Task: estimate the DFT-PBEsol result for krieselite (Al₂GeO₄F₂).
Answer: unit cell volume 368.1 Å³, number of atoms in the cell 36 and volume per atom 10.22 Å³

Q: What does PBE+D3(BJ) give for HfZrSnS₆ (P3m1, trigonal)?
A: The volume of the conventional unit cell (Z = 1) is 197.4 Å³.